Computed values

crystal & space group & method & result \\
\hline
triclinic MoS₂Br₃ & P-1 & r2SCAN+U+rVV10 & unit cell volume (12 atoms) 307.3 Å³ \\
orthorhombic MoNiSi₂ & Pmn2₁ & PET-OMat-S (machine-learned potential) & unit cell volume 102.3 Å³; number of atoms in the cell 8 \\
orthorhombic FeVO₄ & Cmmm & SevenNet-0 (machine-learned potential) & volume of the unit cell 126.1 Å³; number of atoms in the cell 12; volume per atom 10.50 Å³ \\
Na4YSc3Se8 & R-3m & r2SCAN & cell volume V (hexagonal axes) 1135 Å³; number of atoms in the cell 48; volume per atom 23.65 Å³ \\
Ca2LaY & P4mm & PET-OMat-S (machine-learned potential) & unit cell volume 153.1 Å³; number of atoms in the cell 4 \\
orthorhombic Ba₂Si & Pnma & r2SCAN & unit cell volume (Z = 4) 463.6 Å³ \\
AgPd3 & Pm-3m & PBE & unit cell volume 63.44 Å³; number of atoms in the cell 4 \\
trigonal ordered Mg₀.₅Zn₀.₅Te & P3m1 & TPSS & unit cell volume 126.8 Å³; number of atoms in the cell 4 \\
tetragonal Cu₈Ni₄In₃Sn & I4mm & PBEsol & cell volume (32 atoms) 423.0 Å³ \\
hexagonal CsMo₃As₃ & P6₃/m & r2SCAN & unit-cell volume (Z = 2) 374.8 Å³; volume per atom 26.77 Å³ \\
hexagonal Sc₄InBiN₂ & P-6m2 & r2SCAN & unit cell volume (Z = 1) 139.5 Å³ \\
trigonal HfCSi₂Te₈ & P3m1 & rev-vdW-DF2 & volume of the conventional unit cell (Z = 1) 676.4 Å³ \\
face-centered cubic Cu & - & CHGNet 0.3.0 (machine-learned potential) & unit cell volume (4 atoms) 47.32 Å³; volume per atom 11.83 Å³ \\
rhombohedral PdAlSn & R3m & r2SCAN & unit cell volume (hexagonal axes, 9 atoms) 167.1 Å³ \\
BaIn6Ga2 & P4/mmm & HSE06 & cell volume V 240.0 Å³; number of formula units Z 1 \\
Gd2S3-type Y₂O₃ & Pnma & CHGNet 0.3.0 (machine-learned potential) & conventional cell volume 262.2 Å³; number of formula units Z 4 \\
rhombohedral Cd₄SnS₅ & R-3m & MACE-MPA-0 (machine-learned potential) & unit cell volume (hexagonal axes) 649.0 Å³; number of formula units Z 3; volume per atom 21.63 Å³ \\
Cs2Mg2Zn6As3P3 & C2 & r2SCAN & volume of the conventional unit cell 741.9 Å³; number of formula units Z 2; volume per atom 23.18 Å³ \\
orthorhombic La₂OSe₂ & Pnma & r2SCAN+rVV10 & unit cell volume 502.8 Å³; number of atoms in the cell 20 \\
LiH & Fm-3m & PBEsol & conventional cell volume 63.04 Å³; number of atoms in the cell 8 \\
wurtzite CdO & P6₃mc & PW91 & conventional cell volume (4 atoms) 67.82 Å³; volume per atom 16.95 Å³ \\
orthorhombic TaVP & Pnma & PBE & unit cell volume (12 atoms) 168.0 Å³; volume per atom 14.00 Å³ \\
AgBiSCl2 & Cmcm & r2SCAN+rVV10 & volume of the conventional unit cell (Z = 4) 473.8 Å³ \\
Cs4NbSbCl12 & P4/mmm & r2SCAN+rVV10 & volume of the unit cell 548.3 Å³; number of atoms in the cell 18 \\